DFT results

- Gd2Ru3Fe3Si4 [P2/m]: PET-OMat-S (machine-learned potential) unit cell volume 183.6 Å³, number of atoms in the cell 12
- AgAuAl [Cmcm]: DFT (r2SCAN) unit cell volume (Z = 4) 199.7 Å³, volume per atom 16.64 Å³
- MoTi₃ [R-3m, No. 166]: DFT (r2SCAN) unit cell volume (hexagonal axes) 199.6 Å³, number of formula units Z 3, volume per atom 16.63 Å³
- Zn₄S₃Se [Pm, No. 6]: DFT-PBEsol unit cell volume 159.7 Å³, number of atoms in the cell 8